{"compound": "Ba2Ca2Bi3", "space_group": "Fdd2", "method": "r²SCAN+rVV10", "magnetic moment [μB per formula unit]": 0.00}
{"compound": "Sr(OH)F", "space_group": "P21/m", "method": "r2SCAN", "magnetic moment [μB/formula unit]": 0.00}
{"compound": "Y2Ni2O5", "space_group": "Pna21", "method": "r²SCAN+U", "total magnetic moment [μB per formula unit]": 0.00}
{"compound": "monazite CePO4", "method": "BLYP", "net magnetisation [μB per formula unit]": 1.00}